Calculated properties

rock-salt InN (Fm-3m) / PET-OMAD-S (machine-learned potential) / volume of the unit cell: 100.6 Å³ / number of formula units Z: 4
Cd3SSeTe (Imm2) / r2SCAN / unit cell volume: 355.9 Å³ / number of formula units Z: 2
Li2FeW2O8 (P-1) / r2SCAN+U / volume of the unit cell (Z = 1): 138.3 Å³
NbGe3 (P4_2/mnm) / r2SCAN / unit cell volume: 326.9 Å³ / number of atoms in the cell: 16
Ir7As5Te2Se9 (P1) / r2SCAN+rVV10 / volume of the conventional unit cell: 437.0 Å³ / number of atoms in the cell: 23
Ba3Cu2Sc2O5Te2 (I4/mmm) / HSE06 / unit cell volume (28 atoms): 522.2 Å³
SrPbZr2O6 (P4/mmm) / PBE / unit cell volume: 145.9 Å³ / number of atoms in the cell: 10
Zr3AlO (Cmcm) / r2SCAN / cell volume: 344.9 Å³ / number of atoms in the cell: 20
Bi3SbTe6 (Cm) / PBE+D3(BJ) / unit cell volume (Z = 2): 658.5 Å³ / volume per atom: 32.93 Å³
V6MnCo (Cmmm) / r2SCAN / volume of the conventional unit cell (48 atoms): 587.0 Å³
full-Heusler MnNi2Ge / PBE / unit cell volume (16 atoms): 195.7 Å³
CuMoF5 (C2/c) / HSE06 / unit-cell volume: 398.4 Å³ / number of atoms in the cell: 28 / volume per atom: 14.23 Å³